Computed values

Ba2LaRhO6 in Fm-3m, cubic | r²SCAN | Bader partial charge averaged over Ba sites: 1.59 e | Bader partial charge averaged over La sites: 2.04 e | Bader partial charge averaged over Rh sites: 1.86 e | Bader partial charge averaged over O sites: -1.18 e
Fe3Pt in Pmmm, orthorhombic | r²SCAN+SOC | orbital moment of Pt for a-axis magnetisation: 0.102 μB
SrSc2S4 in Pnma | r²SCAN | Frohlich constant for electrons: 1.45 | polaron binding energy E_pol (electron): 64 meV | polaron-renormalized electron effective mass: 0.88 m₀ | Fröhlich electron-phonon coupling parameter for holes: 1.68 | hole polaron binding energy: 76 meV | m* (hole polaron): 1.3 m₀
Na2PTe3 in C2/m, monoclinic | r²SCAN+rVV10 | Vzz(P): 1.42 ×10²¹ V/m² | asymmetry parameter η of the P EFG tensor: 0.31
WTe2 in R3m, rhombohedral, at 300 K | r²SCAN+rVV10 | third-order anharmonic force in classically sampled thermal configurations as a percent of the harmonic force: 13 | 4ph percentage of the scattering rate of heat-carrying modes: 4 | tunnelling contribution as a percentage of thermal conductivity: 0.00
SiSe in Cmc21 | rev-vdW-DF2 | enthalpy of formation: -0.26 eV per atom
Sr8V6O19 in C2, monoclinic | HSE | max abs(m) in V atomic spheres: 1.44 μB
InOCl on Bi2Se3 | r²SCAN+rVV10 | binding energy between the layers: 9.88 meV Å⁻² | vdW gap width: 3.34 Å
Na3MnTi2Se6 in P-1, triclinic | r²SCAN shifted to the HSE06 gap | calculated absorption edge offset above Eg: 0.06 eV | direct-transition absorption onset at α = 10 × 10⁴ cm⁻¹: 1.43 eV | α_direct at λ = 589 nm: 17 per μm | limiting efficiency of a 0.5-micrometre-thick solar cell based on the direct absorption spectrum: 30.8 %
Mn2RhB2 in Cmmm, orthorhombic | r²SCAN+rVV10 | electronic DOS in a window of about ±0.2 eV centered on the Fermi energy: 0.370 states/eV per atom | spin polarization near the Fermi level: 20.79 % | maximum local spin moment: 3.062 μB
K3CePu2O9 in Cm, monoclinic | HSE | calculated Eg^dir: 2.16 eV
HgSnS2 in Amm2, orthorhombic, on the lattice of PbSnS2 | r²SCAN+rVV10 | average nearest-neighbor distance: 2.623 Å | ⟨dNN⟩ (Hg site, 5-fold coordination): 2.858 Å
Ti2Ta3 in R-3m, rhombohedral | SevenNet-0 (machine-learned potential) | lowest ω_opt(Γ) (< 0 if imaginary): 73.04 1/cm
CsRbMgSn in Amm2 | r²SCAN+SOC | r²SCAN energy gap with spin-orbit interaction: 0.41 eV
AgPt2S4 in P2/m, holes | HSE06+SOC | largest ratio of power factor to scattering time at 300 K: 4.7 ×10¹⁰ W/(m K² s) | largest ratio of power factor to scattering time at 600 K: 12 ×10¹⁰ W/(m K² s) | largest ratio of power factor to scattering time at 900 K: 19 ×10¹⁰ W/(m K² s)
C15 PrPt2(110) contact to cubic SiGe(110) | r²SCAN+rVV10 with HSE06 band edges (remark: this method failed a lab check: a barrier's change between two metals on one substrate; 4f levels left out) | ΦBn: 0.81 eV | ΦBp: 0.20 eV